Simulation summary

When Ba2BN2Cl [R-3m] is calculated with DFT (LDA), the lowest zone-centre optic mode frequency (negative when imaginary) is 46.84 cm-1.

We ran DFT (PBEsol) on Cs1 P1 Rb2 [Fm3̄m] and found that its lowest zone-centre optic mode frequency (negative when imaginary) is 57.17 cm-1 and its birefringence (n_e − n_o) is 0.000.

When In4SeS3 [Cm] is calculated with rVV10, the lowest zone-centre optic mode frequency (negative when imaginary) is 42.74 cm-1.

When Al3 Cu1 Mo1 Nb1 [R3m] is calculated with DFT (r2SCAN), the lowest zone-centre optic mode frequency (negative when imaginary) is 136.1 cm-1.

We ran PET-OMAD-S (machine-learned potential) on Hf1 Sc1 Zn2 [Fm3̄m] and found that its lowest zone-centre optic mode frequency (negative when imaginary) is 148.1 cm-1.

When As1 Cl1 Se1 [P3m1] (at 2 GPa) is calculated with HSE06+D3, the lowest zone-centre optic mode frequency (negative when imaginary) is 102.3 cm-1.

When Sr2CoIrIn4 [Amm2] is calculated with DFT (PBEsol), the lowest zone-centre optic mode frequency (negative when imaginary) is 73.78 cm-1.

When Ba1 Cu1 Ga1 [P6̄m2] is calculated with SevenNet-l3i5 (machine-learned potential) (remark: doubtful: it relaxed to a cell whose proportions differ from the given one's by over 8%), the lowest zone-centre optic mode frequency (negative when imaginary) is 71.07 cm-1.

We ran HISS on Ag3 K1 Se4 Zr1 [P4̄3m] (+1.6% strain along [110], no Poisson relaxation) and found that its lowest zone-centre optic mode frequency (negative when imaginary) is 39.89 cm-1.

We ran BEEF-vdW on Sb2 Sn1 Te4 [R3̄m] ((0001)-plane biaxial strain: +1.2%) and found that its lowest zone-centre optic mode frequency (negative when imaginary) is 16.20 cm-1.

We ran DFT (PBEsol) on Hf1 O4 Zn2 [C2/m] and found that its lowest zone-centre optic mode frequency (negative when imaginary) is 79.08 cm-1, its average electronic part of the relative permittivity is 4.203 and its directionally averaged long-wavelength refractive index is 2.050.

We ran EAM (force field) on Pd5 Pt2 [C2/m] and found that its lowest zone-centre optic mode frequency (negative when imaginary) is 90.05 cm-1.